At the MACE-MPA-0+D3(BJ) (machine-learned potential) level, InGaSSe [P-6m2] (at 6 GPa) shows a volume of 22.4 Å³ per atom.
According to r²SCAN+rVV10, Bi3SCl7 [P3m1] has a highest vibration at Γ, without the longitudinal shift of 270 cm⁻¹, a scattering efficiency of the strongest Raman line between 120 and 400 cm⁻¹ of 312.9 10⁻⁹ per cm and steradian, a scattering efficiency of all the Raman lines between 120 and 400 cm⁻¹, longitudinal ones aside of 967.8 10⁻⁹ per cm and steradian and a share of the strongest Raman line between 120 and 400 cm⁻¹ in the spectrum's area of 17 %.
According to hybrid DFT (HSE06), cubic Na3SbS4 has a calculated least direct gap of 3.10 eV.
According to DFT (r2SCAN), CuCo2Ge [P-3m1] has a largest atomic moment of 1.64 μB, a magnetisation of 0.77 T, a size of the spin polarisation at Fermi level of 13 % and a lead of parallel spins over the best other order of 22 meV per magnetic atom.